With r2SCAN+rVV10, we obtain for ordered In0.25Al0.75Sb in #215 a mean CLTE (100 K) of 1.5 ppm/K, a mean CLTE (200 K) of 3.9 ppm/K, a mean CLTE (300 K) of 4.7 ppm/K, a mean CLTE (400 K) of 5.1 ppm/K, a mean CLTE (500 K) of 5.2 ppm/K and a mean CLTE (700 K) of 5.4 ppm/K.

With r²SCAN, we obtain for huntite-type YAB a mean CLTE (100 K) of 0.7 ppm/K, a mean CLTE (200 K) of 2.9 ppm/K, a mean CLTE (300 K) of 4.3 ppm/K, a mean CLTE (400 K) of 5.1 ppm/K, a mean CLTE (500 K) of 5.6 ppm/K and a mean CLTE (700 K) of 6.2 ppm/K. Experimentally, YAl3(BO3)4 (R32) has a linear thermal expansion coefficient of 3.88 10⁻⁶/K (single crystal, along a).

Calculations on GaSr2SbO6 in #87 with r²SCAN yield a mean CLTE (1000 K) of 11.7 ppm/K.